* LiCoN (space group Pnma), double counting: fixed, bands: pbesol, kelvin: 600: PBEsol+DMFT at 600 K with a fixed double counting spectral weight on magnetic ions normalised to the total at the poorer edge of the DMFT energy gap, assigned 0 if there is no gap or a broad band sets it 0.00 %
* FePtSi2 (space group P21/c, monoclinic), double counting: fixed, bands: pbesol, kelvin: 600: PBEsol+DMFT at 600 K with a fixed double counting spectral weight on magnetic ions normalised to the total at the poorer edge of the DMFT energy gap, assigned 0 if there is no gap or a broad band sets it 0.00 %
* L10 iron palladium, u: 2.1, j: 0.82, double counting: fixed, bands: r2scan, kelvin: 600: r2SCAN+DMFT at 600 K with U = 2.1 eV, J = 0.82 eV and a fixed double counting spectral weight on magnetic ions normalised to the total at the poorer edge of the DMFT energy gap, assigned 0 if there is no gap or a broad band sets it 0.00 %
* Zr12Ti3CrRu8O4 (space group R-3m, rhombohedral), double counting: fixed, bands: r2scan, kelvin: 600: r2SCAN+DMFT at 600 K with a fixed double counting spectral weight on magnetic ions normalised to the total at the poorer edge of the DMFT energy gap, assigned 0 if there is no gap or a broad band sets it 0.00 %
* SrMn2F6 (space group Pnma, orthorhombic), double counting: following, bands: pbesol, kelvin: 600: PBEsol+DMFT at 600 K spectral weight on magnetic ions normalised to the total at the poorer edge of the DMFT energy gap, assigned 0 if there is no gap or a broad band sets it 67 %
* Ti3TaGe2C2 (space group P3m1, trigonal): r2SCAN+DMFT at 600 K with a fixed double counting spectral weight on magnetic ions normalised to the total at the poorer edge of the DMFT energy gap, assigned 0 if there is no gap or a broad band sets it 0.00 %
* Li2MgTi3Sb2Te3 (space group R3m, rhombohedral): r2SCAN+DMFT at 600 K with a fixed double counting spectral weight on magnetic ions normalised to the total at the poorer edge of the DMFT energy gap, assigned 0 if there is no gap or a broad band sets it 0.00 %
* ScZr4Ti3Fe16 (space group P-43m), double counting: fixed, bands: r2scan, kelvin: 600: r2SCAN+DMFT at 600 K with a fixed double counting spectral weight on magnetic ions normalised to the total at the poorer edge of the DMFT energy gap, assigned 0 if there is no gap or a broad band sets it 0.00 %
* YCoAl2 (space group Cmcm, orthorhombic): r2SCAN+DMFT at 600 K with a fixed double counting spectral weight on magnetic ions normalised to the total at the poorer edge of the DMFT energy gap, assigned 0 if there is no gap or a broad band sets it 0.00 %
* Ni4Pd11In (space group I4/mmm, tetragonal), double counting: fixed, kelvin: 600: PBEsol+DMFT at 600 K with a fixed double counting spectral weight on magnetic ions normalised to the total at the poorer edge of the DMFT energy gap, assigned 0 if there is no gap or a broad band sets it 0.00 %
* NaTi(CN2)2 (space group R-3m, rhombohedral): PBEsol+DMFT at 600 K with a fixed double counting spectral weight on magnetic ions normalised to the total at the poorer edge of the DMFT energy gap, assigned 0 if there is no gap or a broad band sets it 0.00 %
* MnMo2O4 (space group Ima2, orthorhombic), double counting: following, bands: pbesol, kelvin: 600: PBEsol+DMFT at 600 K spectral weight on magnetic ions normalised to the total at the poorer edge of the DMFT energy gap, assigned 0 if there is no gap or a broad band sets it 0.00 %
* Ti4VGe3 (space group I4/mcm, tetragonal): r2SCAN+DMFT at 600 K with a fixed double counting spectral weight on magnetic ions normalised to the total at the poorer edge of the DMFT energy gap, assigned 0 if there is no gap or a broad band sets it 0.00 %
* Ti4Mn4AlH2 (space group Cmcm, orthorhombic), double counting: fixed, bands: r2scan, kelvin: 600: r2SCAN+DMFT at 600 K with a fixed double counting spectral weight on magnetic ions normalised to the total at the poorer edge of the DMFT energy gap, assigned 0 if there is no gap or a broad band sets it 0.00 %
* Ca5LaCo6N6 (space group P21/m): r2SCAN+DMFT at 600 K with a fixed double counting spectral weight on magnetic ions normalised to the total at the poorer edge of the DMFT energy gap, assigned 0 if there is no gap or a broad band sets it 0.00 %
* Co4Rh5Pt (space group Amm2, orthorhombic): r2SCAN+DMFT at 600 K with a fixed double counting spectral weight on magnetic ions normalised to the total at the poorer edge of the DMFT energy gap, assigned 0 if there is no gap or a broad band sets it 0.00 %
* Ti6AsSe8 (space group R-3, rhombohedral), double counting: fixed, bands: r2scan, kelvin: 600: r2SCAN+DMFT at 600 K with a fixed double counting spectral weight on magnetic ions normalised to the total at the poorer edge of the DMFT energy gap, assigned 0 if there is no gap or a broad band sets it 0.00 %
* Mg2NiRh5Si2 (space group P4/mbm), double counting: fixed, bands: r2scan, kelvin: 600: r2SCAN+DMFT at 600 K with a fixed double counting spectral weight on magnetic ions normalised to the total at the poorer edge of the DMFT energy gap, assigned 0 if there is no gap or a broad band sets it 0.00 %
* Ti2FeNi3ZnSn (space group R3m, rhombohedral), double counting: fixed, bands: pbesol, kelvin: 600: PBEsol+DMFT at 600 K with a fixed double counting spectral weight on magnetic ions normalised to the total at the poorer edge of the DMFT energy gap, assigned 0 if there is no gap or a broad band sets it 0.00 %
* MnFe2Co3 (space group P4/mmm, tetragonal): PBEsol+DMFT at 600 K with a fixed double counting spectral weight on magnetic ions normalised to the total at the poorer edge of the DMFT energy gap, assigned 0 if there is no gap or a broad band sets it 0.00 %
* ordered SrLaFe4Ge1.5Si2.5 (space group P4mm, tetragonal), double counting: fixed, bands: pbesol, kelvin: 600: PBEsol+DMFT at 600 K with a fixed double counting spectral weight on magnetic ions normalised to the total at the poorer edge of the DMFT energy gap, assigned 0 if there is no gap or a broad band sets it 0.00 %
* Fe6Ge2Si (space group P-62m, hexagonal): r2SCAN+DMFT at 600 K with a fixed double counting spectral weight on magnetic ions normalised to the total at the poorer edge of the DMFT energy gap, assigned 0 if there is no gap or a broad band sets it 0.00 %, mean long-time local moment on iron in dynamical mean-field theory 1.39 μB
* TiMnAs (space group P-62m, hexagonal), double counting: fixed, bands: r2scan, kelvin: 600: r2SCAN+DMFT at 600 K with a fixed double counting spectral weight on magnetic ions normalised to the total at the poorer edge of the DMFT energy gap, assigned 0 if there is no gap or a broad band sets it 0.00 %
* MgTi2V2N5 (space group C2/m, monoclinic), double counting: fixed, bands: r2scan, kelvin: 600: r2SCAN+DMFT at 600 K with a fixed double counting spectral weight on magnetic ions normalised to the total at the poorer edge of the DMFT energy gap, assigned 0 if there is no gap or a broad band sets it 0.00 %
* VSi17N24 (space group Pm, monoclinic), u: 3.5, double counting: following, bands: pbesol, kelvin: 600: PBEsol+DMFT at 600 K with U = 3.5 eV spectral weight on magnetic ions normalised to the total at the poorer edge of the DMFT energy gap, assigned 0 if there is no gap or a broad band sets it 0.00 %
* Cr2MnC (space group Pnma, orthorhombic), double counting: fixed, bands: pbesol, kelvin: 600: PBEsol+DMFT at 600 K with a fixed double counting spectral weight on magnetic ions normalised to the total at the poorer edge of the DMFT energy gap, assigned 0 if there is no gap or a broad band sets it 0.00 %
* ScNiRu (space group Imma, orthorhombic): PBEsol+DMFT at 600 K with a fixed double counting spectral weight on magnetic ions normalised to the total at the poorer edge of the DMFT energy gap, assigned 0 if there is no gap or a broad band sets it 0.00 %
* BaSr2Fe4Ru2Ge6 (space group I4/mmm), u: 6.1, double counting: fixed, bands: r2scan, kelvin: 600: r2SCAN+DMFT at 600 K with U = 6.1 eV and a fixed double counting spectral weight on magnetic ions normalised to the total at the poorer edge of the DMFT energy gap, assigned 0 if there is no gap or a broad band sets it 0.00 %
* Gd2Co2Al (space group Immm): r2SCAN+DMFT at 600 K with a fixed double counting spectral weight on magnetic ions normalised to the total at the poorer edge of the DMFT energy gap, assigned 0 if there is no gap or a broad band sets it 0.00 %
* MgWRu2 (space group Fm-3m, cubic): r2SCAN+DMFT at 600 K with a fixed double counting spectral weight on magnetic ions normalised to the total at the poorer edge of the DMFT energy gap, assigned 0 if there is no gap or a broad band sets it 0.00 %
* Zr3NbC4 (space group R-3m): r2SCAN+DMFT at 600 K with a fixed double counting spectral weight on magnetic ions normalised to the total at the poorer edge of the DMFT energy gap, assigned 0 if there is no gap or a broad band sets it 0.00 %
* HfNb2C3 (space group P-3m1): PBEsol+DMFT at 600 K with a fixed double counting spectral weight on magnetic ions normalised to the total at the poorer edge of the DMFT energy gap, assigned 0 if there is no gap or a broad band sets it 0.00 %